First-principles data

Calculations on rhombohedral indium trifluoride (InF3) in R-3c with PET-OMAD-S (machine-learned potential) yield a mean linear thermal expansion coefficient at 300 K of 32.76 10⁻⁶/K, a thermal expansion coefficient across the c axis at 300 K of 48.30 10⁻⁶/K, a thermal expansion coefficient along the c axis at 300 K of 1.684 10⁻⁶/K, a mean Grüneisen parameter at 300 K of 0.640, a heat capacity at constant pressure at 300 K of 87.52 J/(mol K) and an entropy at 298.15 K of 110.40 J/(mol K). When it is measured, the heat capacity is 92 J/(mol K) (298 K) and the standard entropy is 110 J/(mol K) (298 K).

Calculations on cubic Ho3Ir4Ge13 in Pm-3n with r²SCAN (remark: 4f levels left out) yield an energy above hull of 59 meV/atom, a states at Fermi level of 0.34 per eV per atom, an unenhanced Sommerfeld coefficient of 15.8 mJ/(mol K²), a density of 10.19 g/cm³ and a formation energy with spin-orbit coupling of -0.502 eV/atom.

With r2SCAN+rVV10, we obtain for B–N glass (68 at.% B and 32 at.% N, density 3.021 g/cm³) (remark: a learned potential made the glass) a vibrational entropy at 300 K of 0.657 k_B per atom and a zero-point energy of 141 meV/atom.

Calculations on rhombohedral Fe6Pd12N in R-3m with r²SCAN yield an energy above hull of 47 meV/atom, a cohesive energy of 4.43 eV/atom, a states at Fermi level of 0.55 per eV per atom, an unenhanced Sommerfeld coefficient of 24.5 mJ/(mol K²) and a density of 10.33 g/cm³.

With r2SCAN+rVV10, we obtain for solid ethanol (C2H6O) in Pc a vibrational entropy (50 K) of 12.6 J/(mol K), a vibrational entropy (100 K) of 35.1 J/(mol K), a vibrational entropy (200 K) of 69.3 J/(mol K), a vibrational entropy (298 K) of 95.4 J/(mol K), a vibrational entropy (600 K) of 162.9 J/(mol K) and a vibrational entropy (1000 K) of 235.8 J/(mol K).

With r²SCAN, we obtain for orthorhombic Sr3Zn8In3 in Immm an energy above hull of 85 meV/atom, a cohesive energy of 2.03 eV/atom, a states at Fermi level of 0.40 per eV per atom, an unenhanced Sommerfeld coefficient of 13.3 mJ/(mol K²) and a density of 6.11 g/cm³.

Calculations on rhombohedral Mg2Hf2Ir3 in R-3m with r²SCAN yield an energy above hull of 63 meV/atom, a cohesive energy of 6.12 eV/atom, a states at Fermi level of 0.50 per eV per atom, an unenhanced Sommerfeld coefficient of 8.33 mJ/(mol K²), a density of 12.77 g/cm³ and a formation energy with spin-orbit coupling of -0.750 eV/atom.

Calculations on triclinic CuTaO3F in P-1 with r²SCAN yield an isochoric heat capacity (50 K) of 19.8 J/(mol K), an isochoric heat capacity (100 K) of 51.6 J/(mol K), an isochoric heat capacity (200 K) of 94.2 J/(mol K), an isochoric heat capacity (298 K) of 115.8 J/(mol K), an isochoric heat capacity (600 K) of 138.6 J/(mol K) and an isochoric heat capacity (1000 K) of 145.2 J/(mol K).

With PBEsol+DMFT, we obtain for Ti3Mn2Ru in P4/mmm an electronic heat capacity coefficient γ of 15.816 mJ/(mol K²).

With PET-MAD, harmonic, at constant volume, on a structure that the potential relaxed and DFT didn't, we obtain for orthorhombic Sr3Al5P in Pmmn a harmonic heat capacity at 298 K by a learned potential of 207.9 J/(mol K).

With r²SCAN, we obtain for chernovite (yttrium orthoarsenate) (YAsO4) a vibrational entropy (50 K) of 5.4 J/(mol K), a vibrational entropy (100 K) of 25.8 J/(mol K), a vibrational entropy (200 K) of 73.2 J/(mol K), a vibrational entropy (298 K) of 112.8 J/(mol K), a vibrational entropy (600 K) of 199.2 J/(mol K) and a vibrational entropy (1000 K) of 271.2 J/(mol K).

With r²SCAN, we obtain for orthorhombic BaHo2CuO5 in Pnma an isochoric heat capacity (50 K) of 37.8 J/(mol K), an isochoric heat capacity (100 K) of 91.8 J/(mol K), an isochoric heat capacity (200 K) of 158.4 J/(mol K), an isochoric heat capacity (298 K) of 188.1 J/(mol K), an isochoric heat capacity (600 K) of 214.2 J/(mol K) and an isochoric heat capacity (1000 K) of 220.5 J/(mol K).

With r2SCAN+rVV10, we obtain for tantalum zirconium oxide glass (Zr/(Ta+Zr) = 0.16) (remark: a learned potential made the glass) a vibrational entropy at 300 K of 2.43 k_B per atom and a zero-point energy of 71.4 meV/atom.

Calculations on Ga-Sn-In-O glass (cation ratio Ga:Sn:In = 38:33:29) with r2SCAN+rVV10 (remark: a learned potential made the glass) yield a vibrational entropy at 300 K of 2.43 k_B per atom and a zero-point energy of 67.4 meV/atom.

With a learned potential, harmonic, at constant volume, on a structure that the potential relaxed and DFT didn't, we obtain for orthorhombic Ta3W2B5 in Cmcm a harmonic heat capacity at 298 K by a learned potential of 186 J/(mol K).

Calculations on tetragonal LuUCu4Si4 in P4/mmm with r²SCAN yield an energy above hull of 0.0 meV/atom, a cohesive energy of 4.91 eV/atom, a states at Fermi level of 0.31 per eV per atom, an unenhanced Sommerfeld coefficient of 7.4 mJ/(mol K²), a density of 8.39 g/cm³ and a formation energy with spin-orbit coupling of -0.506 eV/atom.

With PBEsol+DMFT, we obtain for rhombohedral MnFe3Ge4 in R3 (keeping the MnFe3Si4 lattice) an electronic heat capacity coefficient γ of 34.272 mJ/(mol K²).

With r2SCAN+U, we obtain for triclinic Ca3Mn2SbO9 in P-1 an energy above hull of 22 meV/atom, a states at Fermi level of 0.03 per eV per atom, an unenhanced Sommerfeld coefficient of 1.1 mJ/(mol K²), a density of 4.88 g/cm³ and a formation energy with spin-orbit coupling of -2.526 eV/atom.

Calculations on tetragonal ErNi10Si2 in P4/nmm with r²SCAN yield an energy above hull of 8 meV/atom, a states at Fermi level of 0.76 per eV per atom, an unenhanced Sommerfeld coefficient of 23.1 mJ/(mol K²), a density of 8.94 g/cm³ and a net moment without 4f moments of 0.75 μB per formula unit.

Calculations on orthorhombic ordered In0.25Ga0.25Al0.5P in Amm2 with PET-OMAD-S (machine-learned potential) yield a lowest optical phonon at the zone centre (negative if imaginary) of 54.49 cm⁻¹, a mean linear thermal expansion coefficient at 300 K of 3.818 10⁻⁶/K, a mean Grüneisen parameter at 300 K of 0.529, a heat capacity at constant pressure at 300 K of 43.22 J/(mol K) and an entropy at 298.15 K of 51.42 J/(mol K).

Calculations on monoclinic Ni2FeTe2 in P21/m with r²SCAN yield an energy above hull of 63 meV/atom, a cohesive energy of 3.82 eV/atom, a states at Fermi level of 0.44 per eV per atom, an unenhanced Sommerfeld coefficient of 5.15 mJ/(mol K²), a density of 7.84 g/cm³ and a formation energy with spin-orbit coupling of -0.106 eV/atom.

With PBEsol+DMFT, we obtain for monoclinic titanium(II) oxide (TiO) an electronic heat capacity coefficient γ of 1.734 mJ/(mol K²).

Calculations on hexagonal Y3Mg3Ir2Ga in P-62m with r²SCAN yield an energy above hull of 59 meV/atom, a cohesive energy of 4.45 eV/atom, a states at Fermi level of 0.48 per eV per atom, an unenhanced Sommerfeld coefficient of 10.17 mJ/(mol K²), a density of 6.96 g/cm³ and a formation energy with spin-orbit coupling of -0.599 eV/atom.

Calculations on orthorhombic La2Pd3Ag in Pnma with r²SCAN yield an energy above hull of 32 meV/atom, a cohesive energy of 4.55 eV/atom, a states at Fermi level of 0.54 per eV per atom, an unenhanced Sommerfeld coefficient of 7.62 mJ/(mol K²) and a density of 8.85 g/cm³.

With PBEsol+DMFT, we obtain for hexagonal NiSn in P63/mmc an electronic heat capacity coefficient γ of 2.948 mJ/(mol K²).

With PBEsol+DMFT, we obtain for WC-type MoN in P-6m2 (+2.4% shear strain between [11-20] and [0001]) an electronic heat capacity coefficient γ of 3.040 mJ/(mol K²).

With r²SCAN, we obtain for monoclinic TaPd2Au6 in C2/m an energy above hull of 53 meV/atom, a cohesive energy of 4.21 eV/atom, a states at Fermi level of 0.58 per eV per atom, an unenhanced Sommerfeld coefficient of 12.33 mJ/(mol K²), a density of 17.25 g/cm³ and a formation energy with spin-orbit coupling of -0.144 eV/atom.

With r²SCAN, we obtain for orthorhombic Ta2NbC3 in Immm an energy above hull of 13 meV/atom, a cohesive energy of 8.21 eV/atom, a states at Fermi level of 0.31 per eV per atom, an unenhanced Sommerfeld coefficient of 4.32 mJ/(mol K²), a density of 12.17 g/cm³ and a formation energy with spin-orbit coupling of -0.668 eV/atom.

With PBEsol+DMFT, we obtain for monoclinic Nb5Rh in P2/m an electronic heat capacity coefficient γ of 14.028 mJ/(mol K²).

Calculations on tetragonal Sc4RuCo in I422 with PBEsol+DMFT yield an electronic heat capacity coefficient γ of 16.182 mJ/(mol K²).

With r²SCAN, we obtain for Ca2Pd4Bi3 in Cmce an energy above hull of 48 meV/atom, a cohesive energy of 3.63 eV/atom, a states at Fermi level of 0.34 per eV per atom, an unenhanced Sommerfeld coefficient of 7.20 mJ/(mol K²), a density of 9.23 g/cm³ and a formation energy with spin-orbit coupling of -0.546 eV/atom.

With r²SCAN, we obtain for tetragonal Sr2TiPt4Ga3 in P-4m2 an energy above hull of 33 meV/atom, a cohesive energy of 4.86 eV/atom, a states at Fermi level of 0.42 per eV per atom, an unenhanced Sommerfeld coefficient of 10.0 mJ/(mol K²), a density of 10.24 g/cm³ and a formation energy with spin-orbit coupling of -0.896 eV/atom.